Calculated properties

DFT-LDA run on CoBiS (space group Pmn21, no. 31) finished: conventional cell volume = 104.4 Å³, number of formula units Z = 2, volume per atom = 17.39 Å³
GGA-PBEsol run on Ta3NbIr4 (space group I4/mmm, no. 139) finished: cell volume = 249.6 Å³, number of formula units Z = 2
r²SCAN run on LuMnNi4 (space group F-43m, no. 216) finished: volume of the unit cell (Z = 4) = 318.5 Å³
GGA-PBEsol run on Na3N (space group P63/mmc, no. 194) finished: cell volume = 129.0 Å³, number of formula units Z = 2
r²SCAN run on LaClF2 (space group Cmcm, no. 63) finished: unit cell volume (16 atoms) = 300.0 Å³, volume per atom = 18.75 Å³
GGA-PBEsol run on beta-Si3N4 (space group P63/m) finished: unit-cell volume (Z = 2) = 146.7 Å³, volume per atom = 10.48 Å³
r²SCAN run on CsZn2AlTe4 (space group Ama2, no. 40) finished: cell volume V = 1157 Å³, number of atoms in the cell = 32
r²SCAN run on Ta2Al3Si (space group Fmmm, no. 69) finished: unit cell volume = 482.4 Å³, number of atoms in the cell = 24